ditin trioxide (No. 148)
functional: r2SCAN+rVV10
cell volume V (hexagonal axes): 503.8 Å³
number of formula units Z: 6

BaSr7Zn4S12 (Pm)
functional: PBE
conventional cell volume: 587.4 Å³
number of formula units Z: 1

MoNi$_2$As$_3$ (No. 187)
functional: r2SCAN
conventional cell volume (6 atoms): 89.04 Å³
volume per atom: 14.84 Å³

hafnium(IV) oxide (No. 137)
functional: PET-OMAD-S (machine-learned potential)
cell volume (6 atoms): 65.20 Å³

In$_3$GaSb$_4$ (No. 115)
functional: HSE06
unit cell volume: 268.0 Å³
number of formula units Z: 1
volume per atom: 33.49 Å³

Zr3NbN2 (Amm2)
functional: PBEsol
cell volume: 180.8 Å³
number of formula units Z: 2

Mg$_4$Cd$_2$In$_2$Te (No. 139)
functional: PBE
unit cell volume (Z = 2): 430.9 Å³
volume per atom: 23.94 Å³

Sc2In2AlGaN6 (Cm)
functional: PBEsol
volume of the conventional unit cell (24 atoms): 265.2 Å³
volume per atom: 11.05 Å³

tetragonal zirconium trialuminide
functional: PET-OMAD-S (machine-learned potential)
cell volume V (Z = 4): 272.7 Å³

CuAu-ordered GaAlAs$_2$
functional: PET-OMat-S (machine-learned potential)
volume of the conventional unit cell: 94.71 Å³
number of formula units Z: 1
volume per atom: 23.68 Å³

Sr$_2$N$_2$S (No. 141)
functional: r2SCAN
conventional cell volume (Z = 8): 808.4 Å³
volume per atom: 20.21 Å³

Mg4Ti2SiGeN8 (Pm)
functional: revTPSS
cell volume: 189.7 Å³
number of formula units Z: 1

rhombohedral alite (C3S)
functional: r2SCAN
volume of the unit cell (hexagonal axes, Z = 9): 1103 Å³

SnSi$_5$ (No. 38)
functional: PET-MAD-S 1.6 (machine-learned potential)
conventional cell volume: 535.6 Å³
number of atoms in the cell: 24
volume per atom: 22.32 Å³

TcOCl2F (Immm)
functional: vdW-DF3-opt2
cell volume V: 203.0 Å³
number of atoms in the cell: 10
volume per atom: 20.30 Å³

PtTiGeSi (No. 99)
functional: TM
unit cell volume (4 atoms): 59.73 Å³

Ta$_3$Sn (No. 63)
functional: r2SCAN+SOC
unit-cell volume (16 atoms): 299.0 Å³

RuAu$_4$Cu$_3$ (No. 47)
functional: r2SCAN
volume of the conventional unit cell (Z = 1): 119.2 Å³

Tilden's reagent (No. 62)
functional: HSE06+D3
conventional cell volume (12 atoms): 242.3 Å³

Ti$_3$Se$_4$ (No. 176)
functional: r2SCAN
volume of the conventional unit cell: 305.3 Å³
number of atoms in the cell: 14

Li$_2$RuNbO$_6$ (No. 13)
functional: r2SCAN
conventional cell volume: 214.0 Å³
number of atoms in the cell: 20

BaSrF$_4$ (No. 123)
functional: PBEsol
unit cell volume (6 atoms): 105.4 Å³

KZnP (No. 194)
functional: r2SCAN
volume of the conventional unit cell: 145.0 Å³
number of formula units Z: 2

Pd$_3$Rh$_3$SbBi$_5$ (No. 8)
functional: MACE-MPA-0 (machine-learned potential)
unit cell volume: 526.8 Å³
number of formula units Z: 2

CSiO4 (P63)
functional: PBE+D3(BJ)
unit cell volume (Z = 2): 140.1 Å³
volume per atom: 11.67 Å³

PrFeSiGe (Amm2)
functional: MACE-MPA-0 (machine-learned potential)
cell volume V: 293.8 Å³
number of atoms in the cell: 16

BaCaBi$_2$O$_4$I$_2$ (No. 38)
functional: PBEsol
cell volume V: 455.0 Å³
number of formula units Z: 2

Y2CuO2 (I4/mmm)
functional: LDA
unit-cell volume: 165.1 Å³
number of atoms in the cell: 10
volume per atom: 16.51 Å³

Ba$_8$HfTi$_7$O$_{24}$ (No. 107)
functional: r2SCAN+rVV10
cell volume V: 1038 Å³
number of formula units Z: 2

ZrNi$_4$P$_2$ (No. 136)
functional: r2SCAN
volume of the conventional unit cell (Z = 2): 168.6 Å³
volume per atom: 12.04 Å³

GeV$_2$O$_6$ (No. 136)
functional: r2SCAN+U
unit-cell volume: 173.5 Å³
number of atoms in the cell: 18

Swarts reagent (No. 12)
functional: r2SCAN+rVV10
cell volume V: 459.1 Å³
number of atoms in the cell: 24